Calculated properties

formula & space group & functional & unscreened plasma frequency [eV] & square root of the mean-square Fermi velocity [×10⁵ m/s] & bulk resistivity × electron mean free path [×10⁻¹⁶ Ω m²] & minimum plasma frequency [eV] & maximum Drude plasma frequency [eV] & product of resistivity and electron mean free path along the most favourable axis [×10⁻¹⁶ Ω m²] \\
\hline
Cu$_{2}$MnTi$_{3}$S$_{8}$ & R$\bar{3}$m & DFT-r2SCAN & 1.83 & 2.85 & 43.7 & 1.73 & 2.01 & 37.7 \\
Tb2Tl & Pmmn & DFT-r2SCAN & 1.90 & 2.97 & 43.2 & 1.80 & 1.97 & 40.8 \\
BaAl$_{3}$Ge$_{2}$ & C2/m & DFT-r2SCAN & 2.06 & 4.74 & 61.1 & 1.25 & 2.90 & 35.1 \\
Y6SbTe2Se3 & C2/m & r2SCAN+rVV10 & 3.35 & 5.29 & 24.8 & 2.58 & 3.68 & 20.6 \\
Ca$_{2}$Rh$_{3}$In & R$\bar{3}$m & DFT-r2SCAN & 3.84 & 4.61 & 16.3 & 3.62 & 4.24 & 15.1 \\
Mn$_{2}$Pd$_{9}$Zn & P4/mmm & DFT-r2SCAN & 3.97 & 3.05 & 11.6 & 3.15 & 4.32 & 9.87 \\
Ag$_{2}$NiO$_{3}$ & P$\bar{3}$m1 & r2SCAN+U & 3.88 & 4.17 & 14.2 & 3.78 & 4.06 & 13.6 \\
CaIr$_{4}$In$_{2}$Sn$_{4}$ & I$\bar{4}$2m & DFT-r2SCAN & 0.37 & 1.60 & 666 & 0.34 & 0.40 & 494 \\